the ZnO/Mg0.3125Zn0.6875O interface grown on ZnO(0001) was studied in HSE06 + spin-orbit coupling, where its conduction-band offset (Mg0.3125Zn0.6875O minus ZnO) equals 0.395 eV, its calculated band gap of ZnO equals 2.472 eV and its calculated band gap of Mg0.3125Zn0.6875O equals 3.149 eV. the KTaO3/La0.5Bi0.5AlO3 interface grown on NaTaO3(001) was studied in a dielectric-dependent hybrid + spin-orbit coupling (remark: this method failed a lab check: barrier for electrons), where its conduction-band offset (La0.5Bi0.5AlO3 minus KTaO3) equals 1.14 eV. Within HSE06 + spin-orbit coupling, the Zn0.5Cd0.375Mg0.125S/Zn0.0625Mg0.9375S interface grown on GaAs(001) is found to have a conduction-band offset (Zn0.0625Mg0.9375S minus Zn0.5Cd0.375Mg0.125S) of 0.749 eV, a valence-band offset (Zn0.5Cd0.375Mg0.125S minus Zn0.0625Mg0.9375S) of 0.834 eV, a calculated band gap of Zn0.5Cd0.375Mg0.125S of 2.800 eV and a calculated band gap of Zn0.0625Mg0.9375S of 4.382 eV. Within HSE06 + spin-orbit coupling, GaAs0.5P0.5/GaP on GaP(110) is found to have a conduction-band offset (GaP minus GaAs0.5P0.5) of 0.122 eV, a valence-band offset (GaAs0.5P0.5 minus GaP) of 0.420 eV, a calculated band gap of GaAs0.5P0.5 of 1.676 eV and a calculated band gap of GaP of 2.218 eV. Within HSE06 + spin-orbit coupling, the GaAs/Al0.6875Ga0.3125As0.875P0.125 interface grown on GaAs(001) is found to have a conduction-band offset (Al0.6875Ga0.3125As0.875P0.125 minus GaAs) of 0.197 eV, a valence-band offset (GaAs minus Al0.6875Ga0.3125As0.875P0.125) of 0.448 eV, a calculated band gap of GaAs of 1.304 eV and a calculated band gap of Al0.6875Ga0.3125As0.875P0.125 of 1.949 eV. Within HSE06 + spin-orbit coupling, the Zn0.875Cd0.125S0.125Se0.875/Al0.5625Ga0.4375As interface grown on GaAs(110) (remark: this method failed a lab check: barrier for electrons) is found to have a conduction-band offset (Al0.5625Ga0.4375As minus Zn0.875Cd0.125S0.125Se0.875) of 0.430 eV. the GaSb/In0.625Ga0.375As interface grown on GaSb(110) was studied in HSE06 + spin-orbit coupling, where its conduction-band offset (In0.625Ga0.375As minus GaSb) equals -1.025 eV, its valence-band offset (GaSb minus In0.625Ga0.375As) equals 0.491 eV, its calculated band gap of GaSb equals 0.593 eV and its calculated band gap of In0.625Ga0.375As equals 0.059 eV.